First-principles data

MnGeO (Cm, monoclinic) by r2SCAN meta-GGA → theoretical Eg 0.00 eV
CsKNa2Te2 (I-4m2, tetragonal) by DFT (PBEsol) → theoretical Eg 1.96 eV